ordered AlP0.75As0.25 [R-3m, #166] was studied in SOGGA, where its density of states within about 0.2 eV of the Fermi level equals 0.296 states/eV per atom.
ordered In0.75Ga0.25Te0.75Se0.25 [Cm, #8] was studied in DFT-LDA, where its density of states within about 0.2 eV of the Fermi level equals 0.418 states/eV per atom.
Within DFT (PBEsol), TaO [Fm-3m] is found to have a density of states within about 0.2 eV of the Fermi level of 0.648 states/eV per atom and a mean Fermi velocity of 8.076 10⁵ m/s.
Within OFR2, Ba2AgCuAl6 [R-3m, #166] is found to have a density of states within about 0.2 eV of the Fermi level of 0.341 states/eV per atom.
Pd2B [Pnnm, #58] (-2.4% uniaxial strain parallel to [010]) was studied in AM05, where its density of states within about 0.2 eV of the Fermi level equals 0.281 states/eV per atom.
Within hybrid DFT (HSE06), ScPd2Li [Fm-3m, #225] (lattice fixed to that of ScPd2Pb) is found to have a density of states within about 0.2 eV of the Fermi level of 0.386 states/eV per atom and a mean Fermi velocity of 7.393 10⁵ m/s.
Within DFT-LDA, the (100) surface plane of Ir3Zn [Imm2, #44] (6.8-Å-thick slab) is found to have a density of states within about 0.2 eV of the Fermi level of 1.120 states/eV per atom.
Within DFT (PBEsol), Ir7Ge [Fm-3m, #225] is found to have a density of states within about 0.2 eV of the Fermi level of 0.770 states/eV per atom.
Within HISS, Pt7Sn3 [C2/m] is found to have a density of states within about 0.2 eV of the Fermi level of 0.188 states/eV per atom.
Ni3S [Cmcm, #63] ((001)-plane biaxial strain: +3%) was studied in DFT-LDA, where its density of states within about 0.2 eV of the Fermi level equals 1.075 states/eV per atom.
Within HSE12s, LaAs [Pm-3m] is found to have a density of states within about 0.2 eV of the Fermi level of 0.259 states/eV per atom and a mean Fermi velocity of 5.090 10⁵ m/s.
Ga3SbNAs3 [Amm2, #38] was studied in BEEF-vdW, where its density of states within about 0.2 eV of the Fermi level equals 0.369 states/eV per atom.
A (100) slab of VCo4Ga3 (~8 Å thick ({110} of the parent cubic lattice), outermost Co replaced by Ir) was studied in MVS, where its density of states within about 0.2 eV of the Fermi level equals 0.489 states/eV per atom.
MgSc2Al [Fm-3m, #225] was studied in rSCAN, where its density of states within about 0.2 eV of the Fermi level equals 0.598 states/eV per atom and its mean Fermi velocity equals 3.615 10⁵ m/s.
Within WC, hexagonal vanadium disilicide (+1.2% uniaxial strain parallel to [11-20]) is found to have a density of states within about 0.2 eV of the Fermi level of 0.574 states/eV per atom.
TiPtGe [P4/nmm, #129] ((001)-plane biaxial strain: +0.75%) was studied in rMS-RPBEl, where its density of states within about 0.2 eV of the Fermi level equals 0.298 states/eV per atom, its energy relative to the unstrained cell equals 1.113 meV/atom and its mean in-plane stress, positive in tension equals 1.432 GPa.